- rhombohedral Sr2MgTeO6 [R-3, no. 148]: DFT (r2SCAN) magnetic moment per formula unit 0.00 μB
- Fe3Ni2 [I4/mmm]: DFT-PBEsol net magnetic moment 8.89 μB per formula unit
- hexagonal Ba2IrNbO6 [P63mc, no. 186]: hybrid DFT (HSE06) magnetic moment 0.00 μB per formula unit
- monoclinic GdBiTi2O7 [P21, no. 4]: r2SCAN+U (remark: the magnetic order is undecided) magnetic moment 3.50 μB per formula unit
- cubic V6PdGa [Pm-3, no. 200]: DFT (r2SCAN) (remark: other calculations of this phase find no net moment) magnetic moment per formula unit 2.19 μB
- rhombohedral HfTi2N2 [R-3m, no. 166]: DFT (r2SCAN) total spin moment 0.00 μB per formula unit
- orthorhombic NaZn4As3 [Amm2, no. 38]: r2SCAN+rVV10 magnetic moment per formula unit 0.00 μB
- α-CaAlF5: DFT (r2SCAN) magnetic moment 0.00 μB/formula unit
- SrZn15S16 [Pmn21]: r2SCANh total spin moment 0.00 μB/formula unit
- rhombohedral EuPdPt2 [R-3m, no. 166]: DFT (r2SCAN) magnetic moment 6.71 μB per formula unit
- hexagonal ZrAuAl [P63/mmc, no. 194]: DFT (r2SCAN) total spin moment per formula unit 0.00 μB
- CsAsO2 [P212121]: r2SCAN+rVV10 magnetic moment 0.00 μB/formula unit
- CdI2-type RhTe2: DFT (r2SCAN) total spin moment 0.00 μB/formula unit
- tetragonal CsTlVF2Br4 [I-4m2, no. 119]: DD-r2SCANH (remark: another spin order may be lower) net moment per formula unit 1.00 μB
- tetragonal TaVFe2SnSb [P-4m2, no. 115]: DFT (r2SCAN) net moment 1.00 μB/formula unit
- VNb2Pt2S10 [P-3m1]: r2SCAN+D3(BJ) (remark: another spin order may be lower) magnetic moment 1.11 μB per formula unit
- orthorhombic BaRhBi2 [Cmcm, no. 63]: r2SCAN+rVV10 magnetic moment 0.00 μB/formula unit
- α-FeSO4: LDA+U (remark: other calculations of this phase find no net moment) net moment 4.00 μB/formula unit
- rhombohedral CsLiSi2Te3 [R3, no. 146]: DFT-PBEsol magnetic moment per formula unit 0.00 μB
- LiVPd2 [I4/mmm]: DFT (r2SCAN) net moment per formula unit 0.00 μB
- hexagonal NaCa2Cu3Sb3 [P6322, no. 182]: DFT (r2SCAN) magnetic moment per formula unit 0.00 μB
- K6BiF12 [R-3]: DFT (r2SCAN) total spin moment 1.00 μB per formula unit
- orthorhombic Li2SnWN4 [Pmn21, no. 31]: DFT (r2SCAN) total magnetic moment 0.00 μB per formula unit
- monoclinic CeZr6Sn16TcO48 [C2/m, no. 12]: PBE0 (remark: the magnetic order is undecided) net moment 3.00 μB/formula unit